- orthorhombic LaYO3 (Pnma), +1.2% biaxial strain in the (001) plane: r²SCAN longest distance from Y to its first shell of neighbours 2.315 Å, strain normal to the (001) plane -1.039 %